Simulation summary

[rVV10] GaCl (C2/m), sheet, 4 layers: cleavage energy Ecl = 0.29 J/m²
[HSE06] Cs3SO4H (P-43m), +2% uniaxial strain along [111]: calculated E_gap = 3.87 eV
[r²SCAN] tetragonal Sr2Mg3InSn4 (#115): indium 5s occupation number per atom = 1.2, centroid of the occupied In 5s PDOS (EF = 0) = -6.22 eV, indium 5p occupation number per atom = 2.2, centroid of the occupied In 5p PDOS (EF = 0) = -3.86 eV, tin 5s occupation number per atom = 1.6, centroid of the occupied Sn 5s PDOS (EF = 0) = -7.51 eV
[r²SCAN] orthorhombic ZnBeS2 (#33), (100) surface plane, outermost layer ZnBeS2, subsurface ZnBeS2: γ_surf = 0.55 J/m²
[r²SCAN] orthorhombic LiGaH4 (#63): conduction-band density-of-states effective mass = 1.0 m_e, Nc at room temperature = 2.6e+19 cm^-3, energy offset of the second conduction band from the first = 0.00 eV, hole eff. mass = 1.2 m_e, effective hole mass for density of states calculations = 3.3 m_e, effective valence band density of states (300 K) = 1.5e+20 cm^-3
[r²SCAN] LaSc2NiIr2Sn3 (Amm2): electric field gradient (EFG) Vzz at lanthanum nuclei = -4.85 ×10²¹ V/m², magnitude of the La quadrupole coupling constant = 24.1 MHz, La NQR frequency ν_NQR (highest line) = 4.95 MHz, electric field gradient (EFG) Vzz at scandium nuclei = 3.20 ×10²¹ V/m², EFG asymmetry (Sc) = 0.05
[r2SCAN+rVV10] monoclinic K2NpBr4Cl2 (#12): electron effective mass in a direction tilted 22 degrees from the perpendicular to the ab plane = 23 m_e, electron m* (∥ b) = 44 m_e
[r²SCAN] rhombohedral ordered Hf0.5Ti0.5N (#166): plasma frequency along the a axis = 7.4 eV, plasma energy along the c axis = 6.4 eV
[PBEsol] hexagonal Ta2RhAl3 (#194): frequency of the lowest Γ-point optical mode (negative values denote imaginary frequencies) = 81.14 cm^-1, phonon contribution to the basal-plane electrical resistivity at room temperature = 61.55 micro-ohm cm, c-axis resistivity due to electron-phonon scattering at room temperature = 28.87 micro-ohm cm, electron-phonon coupling constant λ = 0.442, electronic mean free path at room temperature = 4.010 nm
[PBE0] rock-salt EuSe (#225): calculated smallest direct band-gap energy Eg,dir = 1.94 eV
[r²SCAN] FeGaAlSe4 (I-4): calculated E_gap = 0.81 eV
[r²SCAN] tetragonal MoRhPd2 (#99): average Bader volume of Mo = 13.1 Å³, average Bader volume of Rh = 14.9 Å³, average Bader volume of Pd = 15.5 Å³
[r2SCAN+rVV10] amorphous Si77B18H5 at 2.435 g/cm³ (remark: a learned potential made the glass): Cahill-Watson-Pohl minimum thermal conductivity at room temperature = 1.2 W/m-K, Cahill minimum lattice thermal conductivity κ_min at high temperature = 1.5 W/m-K, longitudinal acoustic (LA) sound velocity vLA = 8.12 km/s, transverse sound speed cT = 4.59 km/s
[r2SCAN+rVV10] amorphous C81H19 at 2.298 g/cm³ (remark: a learned potential made the glass): Cahill-Watson-Pohl minimum thermal conductivity at room temperature = 1.9 W/m-K, Cahill minimum lattice thermal conductivity κ_min at high temperature = 4.0 W/m-K, longitudinal acoustic (LA) sound velocity vLA = 12.4 km/s, transverse sound speed cT = 7.24 km/s
[r2SCAN, for the best-conducting or the mean polarisation] monoclinic Ho4Mn3RuSi4 (#6), wavelength: 555, thickness: 200 (remark: above a zero of ε1 at 0.35 eV that is too damped to count): lowest plasmon energy for the most conductive or the average polarisation = 16.31 eV
[r²SCAN] La3TaO7 (P-1): highest polar LO phonon frequency = 670 cm^-1
[r²SCAN] triclinic CdZn2(PO4)2 (#2): formation energy = -2.10 eV atom⁻¹
[r²SCAN] tetragonal Er2Au2In (#127): CIE 1976 lightness = 79, a* value = 11, metric chroma C*ab = 14
[r2SCAN with HSE06 band edges] Cs2C2O4 (P21/c), C vacancy, site 4e at 0.33 0.61 0.67 (remark: further charges may be stable): no. of unpaired e⁻ (charge +1) = 1, no. of unpaired e⁻ (charge 0) = 0.00, no. of unpaired e⁻ (charge -1) = 1, no. of unpaired e⁻ (charge -2) = 0.00
[r2SCAN+rVV10] Bi2Pt2RhTe4 (P-3m1): exfoliation energy = 31.1 meV/Å^2, non-dispersion part of the exfoliation energy = 8.2 meV/Å^2
[r2SCAN+U shifted to the HSE06 gap] monoclinic SrCoF4 (#4): n(589 nm, E ⊥ ab) = 1.50, n (E ∥ b, λ = 589 nm) = 1.51, index of refraction for a-polarized light (589 nm) = 1.53 [experiment: SrCoF4 (phase not stated): refractive index 1.477 (at 589 nm, least principal value)]
[r²SCAN] monoclinic Sr2PtGe2 (#12): C46 = -4.2 GPa
[r²SCAN] monoclinic Nb9O21(AsO4) (#5): average Nb Bader charge = 2.91 e, average As Bader charge = 2.91 e, average O Bader charge = -1.16 e
[r2SCAN with HSE06 band edges] β-Ga2O3 (#12), Mg_i center, in the growth that favours it most (remark: further charges may be stable): formation energy (EF = Eg/2) = 0.83 eV